Computed values

lead sulfide (100) (Fm-3m)/strontium hafnate (101) (Pnma), lattice match 2 by r²SCAN+rVV10 => work of separation 1.39 J/m², shortest distance across 2.62 Å, interface dipole 0.334 eV
titanium ditelluride (0001) (P-3m1)/niobium nitride (10-11) (P-6m2) by r²SCAN+rVV10 => work of separation 1.80 J/m², shortest distance across 2.83 Å, contact potential 1.41 eV